Calculated properties

Q: What does PBEsol give for chromium ditelluride (CrTe2) in No. 58 ((001) in-plane biaxial strain of +0.5%) (remark: not the ground state)?
A: The longest distance from Cr to its first shell of neighbours is 2.642 Å and the strain normal to the (001) plane is -0.437 %.